Calculated properties

## tetragonal Ca₂Ge₃Pd₄Sb [P-4m2]
r²SCAN results
ε″ (interband, 0.5 eV): 54
ε″ (interband, 0.75 eV): 45
ε″ (interband, 1 eV): 43
ε″ (interband, 1.25 eV): 28
ε″ (interband, 1.5 eV): 18
ε″ (interband, 2 eV): 11

## cubic Fe₄VZr [F-43m]
r²SCAN results
ε″ (interband, 0.5 eV): 62
ε″ (interband, 0.75 eV): 47
ε″ (interband, 1 eV): 40
ε″ (interband, 1.25 eV): 38
ε″ (interband, 1.5 eV): 42
ε″ (interband, 2 eV): 27

## Mg2Ni3P [R-3m]
r²SCAN results
ε″ (interband, 0.5 eV): 41
ε″ (interband, 0.75 eV): 43
ε″ (interband, 1 eV): 36
ε″ (interband, 1.25 eV): 31
ε″ (interband, 1.5 eV): 24
ε″ (interband, 2 eV): 17

## tetragonal Co₂PdTi₅Zr₂ [P4/mbm]
r²SCAN results
ε″ (interband, 0.5 eV): 92
ε″ (interband, 0.75 eV): 59
ε″ (interband, 1 eV): 41
ε″ (interband, 1.25 eV): 32
ε″ (interband, 1.5 eV): 28
ε″ (interband, 2 eV): 24

## CaAuSi [C2/m]
r²SCAN results
ε″ (interband, 0.5 eV): 22
ε″ (interband, 0.75 eV): 20
ε″ (interband, 1 eV): 21
ε″ (interband, 1.25 eV): 17
ε″ (interband, 1.5 eV): 16
ε″ (interband, 2 eV): 15

## tetragonal CaCu₉Zn₂ [I4₁/amd]
r²SCAN results
ε″ (interband, 0.5 eV): 193
ε″ (interband, 0.75 eV): 69
ε″ (interband, 1 eV): 39
ε″ (interband, 1.25 eV): 22
ε″ (interband, 1.5 eV): 13
ε″ (interband, 2 eV): 6.2

## tetragonal AlFe₅Mn₂ [I4/mmm]
r²SCAN results
ε″ (interband, 3 eV): 17
ε″ (interband, 5 eV): 6.8

## tetragonal Be₂Nb₃ [P4/mbm]
r²SCAN results
ε″ (interband, 3 eV): 17
ε″ (interband, 5 eV): 13

## Ca2ScPd9 [P4/mmm]
r²SCAN results
ε″ (interband, 3 eV): 13
ε″ (interband, 5 eV): 6.9

## ScMgRh2 [Fm-3m]
r²SCAN results
ε″ (interband, 3 eV): 7.6
ε″ (interband, 5 eV): 10

## orthorhombic In₅La₂Pd₄ [Fmmm]
r²SCAN results
ε″ (interband, 0.5 eV): 61
ε″ (interband, 0.75 eV): 57
ε″ (interband, 1 eV): 39
ε″ (interband, 1.25 eV): 24
ε″ (interband, 1.5 eV): 18
ε″ (interband, 2 eV): 14

## tetragonal Mn₃Ti₅ [P4/mmm]
r²SCAN results
ε″ (interband, 0.5 eV): 36
ε″ (interband, 0.75 eV): 31
ε″ (interband, 1 eV): 30
ε″ (interband, 1.25 eV): 27
ε″ (interband, 1.5 eV): 28
ε″ (interband, 2 eV): 25

## monoclinic Al₅Co₄Si [C2/m]
r²SCAN results
ε″ (interband, 3 eV): 6.5
ε″ (interband, 5 eV): 11

## layered perovskite Eu₂Na₂O₁₀Ti₃
r²SCAN results
ε″ (interband, 0.5 eV): 7.8
ε″ (interband, 0.75 eV): 3.3
ε″ (interband, 1 eV): 1.3
ε″ (interband, 1.25 eV): 1.6
ε″ (interband, 1.5 eV): 2.1
ε″ (interband, 2 eV): 0.64

## orthorhombic GaIn₂PdPt₂Zr₃ [Amm2]
r²SCAN results
ε″ (interband, 3 eV): 15
ε″ (interband, 5 eV): 11

## orthorhombic AuSn₅ [Cmmm]
r²SCAN results
ε″ (interband, 3 eV): 8.5
ε″ (interband, 5 eV): 2.6

## tetragonal GeLaSn₂ [P4/mmm]
r²SCAN results
ε″ (interband, 0.5 eV): 104
ε″ (interband, 0.75 eV): 67
ε″ (interband, 1 eV): 41
ε″ (interband, 1.25 eV): 29
ε″ (interband, 1.5 eV): 24
ε″ (interband, 2 eV): 20

## Zr3Zn2Al4 [C2/m]
r²SCAN results
ε″ (interband, 0.5 eV): 27
ε″ (interband, 0.75 eV): 22
ε″ (interband, 1 eV): 20
ε″ (interband, 1.25 eV): 21
ε″ (interband, 1.5 eV): 20
ε″ (interband, 2 eV): 18

## Sc4RuAl [C2/c]
r²SCAN results
ε″ (interband, 3 eV): 13
ε″ (interband, 5 eV): 7.0

## monoclinic As₂Bi₃Sc₆Te [C2/m]
r²SCAN results
ε″ (interband, 0.5 eV): 4.7
ε″ (interband, 0.75 eV): 8.8
ε″ (interband, 1 eV): 12
ε″ (interband, 1.25 eV): 13
ε″ (interband, 1.5 eV): 14
ε″ (interband, 2 eV): 12

## hexagonal Bi₂CoZr₆ [P-62m]
r²SCAN results
ε″ (interband, 3 eV): 16
ε″ (interband, 5 eV): 10

## orthorhombic Au₄Ga₅Y₂ [Fmmm]
r²SCAN results
ε″ (interband, 0.5 eV): 44
ε″ (interband, 0.75 eV): 49
ε″ (interband, 1 eV): 42
ε″ (interband, 1.25 eV): 42
ε″ (interband, 1.5 eV): 39
ε″ (interband, 2 eV): 28

## tetragonal PdRh₃Y₄ [P4/mmm]
r²SCAN results
ε″ (interband, 3 eV): 9.4
ε″ (interband, 5 eV): 9.0

## tetragonal CoMgZn₂ [I4/mmm]
r²SCAN results
ε″ (interband, 0.5 eV): 7.1
ε″ (interband, 0.75 eV): 14
ε″ (interband, 1 eV): 21
ε″ (interband, 1.25 eV): 32
ε″ (interband, 1.5 eV): 32
ε″ (interband, 2 eV): 28